Within r2SCAN, ScAl$_{7}$ (Fm$\bar{3}$m, cubic) is found to have a Bader partial charge averaged over Sc sites of 1.26 e and a Bader partial charge averaged over Al sites of -0.18 e.
Within r2SCAN and r2SCAN+rVV10, C12H20 (P-1) is found to have a total (electronic + ionic) dielectric constant of 2.8.
Within r2SCAN, BaAg2NbS4 (I222) is found to have a ρ$_{calc}$ of 4.811 g cm⁻³, an average nearest-neighbor distance of 2.490 angstrom, a unit-cell edge length a of 6.794 angstrom, a b-axis lattice constant of 7.153 angstrom, a unit-cell edge length c of 8.155 angstrom and an average of the 4 shortest interatomic distances from the Nb site of 2.327 angstrom.
Y$_{5}$C$_{2}$I$_{9}$ (P2$_{1}$/c, monoclinic) was studied in r2SCAN+rVV10, where its C–C nearest-neighbor distance equals 1.42 angstrom, its nearest-neighbour Y–C distance equals 2.22 angstrom and its nearest-neighbour Y–I distance equals 2.92 angstrom.
RbTlUO$_{4}$ (I4mm, tetragonal) was studied in r2SCAN, where its energy above the convex hull equals 7 meV per atom, its atomization energy per atom equals 5.37 eV atom⁻¹, its ρ$_{calc}$ equals 7.32 g cm⁻³ and its energy of formation including the spin-orbit interaction equals -2.561 eV atom⁻¹.
Within r2SCAN+rVV10, Y$_{2}$AsTe (P6$_{3}$/mmc, hexagonal) is found to have a B$_{0}$ of 76 GPa.
Within HSE06, Hf4GaGeC2 (P-6m2) is found to have a formation energy from the elements of -0.88 eV atom⁻¹.
NiCuAl$_{4}$ (P4/mmm, tetragonal) was studied in r2SCAN, where its atomic volume equals 15.3 Å³ per atom.
Within r2SCAN, Nb$_{2}$Se$_{2}$S (P2$_{1}$/m, monoclinic) is found to have a shear modulus G of 49 GPa and an elastic modulus (E) of 121 GPa.
A sheet of Zr$_{2}$TiS$_{3}$Se$_{3}$ (Cm, monoclinic) (2 ML) was studied in HSE06+D3, where its cleaving energy equals 0.26 J/m².
Li$_{5}$Ti$_{8}$O$_{16}$ (P1, triclinic) was studied in r2SCAN, where its plasma frequency anisotropy ω$_{p}$,mid/ω$_{p}$,max along the principal axes equals 0.88, its solar-weighted absorptance of a planar surface equals 65 %, its −ε′/ε″ (555 nm) equals 0.00, its R at 555 nm equals 40 % and its reflectance contrast between polarisations at 555 nm equals 64 points.
Within a learned potential, a-Sb$_{22}$Si$_{8}$Te$_{46.9}$Se$_{23.1}$ is found to have a volumetric mass density of 5.217 g cm⁻³, a number density of 29.332 atoms/nm³ and a MCN of 2.697.
Within r2SCAN, orthorhombic Y$_{2}$TiO$_{5}$ is found to have a shear modulus G of 72 GPa and an elastic modulus (E) of 185 GPa.
CaSnTeO$_{6}$ (P312, trigonal) was studied in r2SCAN, where its formation energy from the elements equals -1.95 eV atom⁻¹.
Within r2SCAN, SmGaSb$_{2}$ (C222$_{1}$, orthorhombic) is found to have a formation energy from the elements of -0.75 eV atom⁻¹.
V$_{5}$InC$_{2}$ (Immm, orthorhombic) was studied in r2SCAN, where its B$_{0}$ equals 213 GPa.
NaPaS$_{3}$ (R$\bar{3}$, rhombohedral) was studied in r2SCAN+rVV10, where its energy above the convex hull equals 18 meV per atom, its atomization energy per atom equals 5.16 eV atom⁻¹, its ρ$_{calc}$ equals 4.48 g cm⁻³ and its energy of formation including the spin-orbit interaction equals -1.727 eV atom⁻¹.
Within HSE06 with spin–orbit coupling, electrons in Sr$_{4}$Hf$_{3}$TiO$_{12}$ (P$\bar{1}$, triclinic) is found to have a thermopower S with 1e+18 carriers/cm³ at 900 K of -639 μV K⁻¹, a thermopower S with 1e+19 carriers/cm³ at 900 K of -441 μV K⁻¹, a thermopower S with 1e+20 carriers/cm³ at 900 K of -244 μV K⁻¹ and a thermopower S with 1e+21 carriers/cm³ at 900 K of -83 μV K⁻¹.
Within r2SCAN, lanthanum hexaboride (LaB$_{6}$) (Pm$\bar{3}$m, cubic) is found to have a CIELAB lightness L* of 54, a color coordinate a* of -15, a b* of -8 and a chroma in the CIE L*a*b* colour space of 17.
Within PBEsol, Na$_{3}$LuCl$_{6}$ (R$\bar{3}$, rhombohedral) is found to have an atomic volume of 25.6 Å³ per atom.
Within r2SCAN+rVV10 with HSE06 band edges, a Te atom occupying an As lattice site in Ba$_{3}$As$_{14}$ (P2$_{1}$/c, monoclinic) (Wyckoff 4e, x = 0.39, y = 0.56, z = 0.82) is found to have a free-to-bound emission linewidth at 300 K (hole capture in charge state 0) of 0.28 eV.
ZrO(SeO$_{4}$) (C2/c, monoclinic) was studied in r2SCAN, where its calculated direct band gap equals 3.21 eV.
TiVS$_{2}$Te$_{2}$ (P$\bar{6}$m2, hexagonal) (in the TiMoS$_{2}$Te$_{2}$ lattice) was studied in rVV10, where its calculated E$_{gap}$ equals 0.00 eV.
ordered In0.5Ga0.5AlS2Se (Cm) was studied in HSE06+D3, where its atomic volume equals 22.4 Å³ per atom.